[DFT-HSE06] Cs4AuHCl2 (P2/m, #10): computed smallest valence-to-conduction band separation at the same k-point = 3.42 eV, computed band-gap energy (incl. SOC) = 3.28 eV, computed lowest direct bandgap including spin-orbit interaction = 3.35 eV
[r2SCAN with HSE06 band edges] Cu2MgTiS4 (I-42m, #121), magnesium-on-copper antisite (remark: further charges may be stable): zero-phonon line for hole capture in charge state 0 = 1.68 eV, reorganization energy for hole capture by the q = 0 defect = 0.06 eV, emission peak energy for radiative hole capture in charge state 0 = 1.62 eV, free-to-bound emission linewidth at 300 K (hole capture in charge state 0) = 0.13 eV
[r2SCAN+rVV10] hexagonal HfB2(10-11)/tetragonal BaHI(001) (remark: this method failed a lab check: work of separation): ideal work of separation = 0.390 J/m^2
[DFT-r2SCAN] Cu2MnGaSe4 (I-42m, #121): stiffness coefficient c11 = 80.9 GPa, stiffness coefficient c12 = 60.7 GPa, stiffness coefficient c13 = 55.7 GPa, stiffness coefficient c33 = 80.4 GPa, stiffness coefficient c44 = 26.5 GPa, stiffness coefficient c66 = 27.2 GPa
[DFT-r2SCAN] HfFePt2 (I4/mmm, #139): interband imaginary permittivity ε″ at 0.5 eV = 5.3, interband imaginary permittivity ε″ at 0.75 eV = 11, interband imaginary permittivity ε″ at 1 eV = 14, interband imaginary permittivity ε″ at 1.25 eV = 17, interband imaginary permittivity ε″ at 1.5 eV = 27, interband imaginary permittivity ε″ at 2 eV = 26
[PET-OMat-S (machine-learned potential)] Sc5Ag4Si (P4/mmm): elastic stiffness c44 = 33.64 GPa, Poisson's ratio (Hill) = 0.421
[r2SCAN+rVV10] CaThBr6 (Pmma, #51): valence-band density-of-states effective mass = 2.1 m_e, 300 K effective density of valence-band states N_V = 7.5e+19 cm⁻³, energy separation between the two highest valence bands = 0.10 eV
[DFT-r2SCAN] α-GaPO4 (P3121): NLO coefficient d_powder = 0.65 pm/V, largest second-harmonic generation d coefficient for all-parallel polarisations = 0.94 pm/V, Miller's rule coefficient Δ = 0.157 pm/V